Computed values

Task: estimate the r2SCAN+U result for La₂O₆TiV [No. 12].
Answer: unit cell volume 247.2 Å³ and number of atoms in the cell 20

Q: What does r2SCAN meta-GGA give for AlC₂NSi₂ [No. 156]?
A: The unit cell volume is 62.28 Å³ and the number of formula units Z is 1.

Q: What does r2SCAN meta-GGA give for PtRh₂ [No. 164]?
A: The unit cell volume (3 atoms) is 42.79 Å³.

Task: estimate the HSE06 hybrid DFT result for Cu₂GeTi [No. 123].
Answer: cell volume 55.68 Å³, number of formula units Z 1 and volume per atom 13.92 Å³

Task: estimate the r2SCAN meta-GGA result for Pd₈Sb₄Y₃ [No. 225].
Answer: cell volume 2299 Å³, number of formula units Z 8 and volume per atom 19.16 Å³

Q: What does DFT (PBEsol) give for GeSiTi [No. 22]?
A: The volume of the unit cell (24 atoms) is 352.2 Å³.

Task: estimate the HSE06 hybrid DFT result for LaGeSbO6 [P312].
Answer: cell volume V (9 atoms) 118.7 Å³

Task: estimate the r2SCAN+D3 result for ZrI [R-3m].
Answer: volume of the conventional unit cell (hexagonal axes, 12 atoms) 351.7 Å³